Computed values

| Crystal | Space group | Functional | Energy above the hull (EAH) [meV atom⁻¹] | Mass per unit volume [g/cm³] |
|---|---|---|---|---|
| BaO18V13 | P1 | r2SCAN+U | 2 | 5.22 |